DFT results

[PET-OMat-S (machine-learned potential)] ZnVSrF6 (P312): volume of the conventional unit cell = 137.0 Å³, number of formula units Z = 1
[r²SCAN+D4] AlOCl (Pca2_1): volume of the conventional unit cell = 222.6 Å³, number of atoms in the cell = 12
[PET-OMat-S (machine-learned potential)] TiMoN (I41md): volume of the conventional unit cell (Z = 4) = 148.5 Å³
[r²SCAN+rVV10] PbTl2F6 (Fm-3m): volume of the conventional unit cell (Z = 4) = 636.5 Å³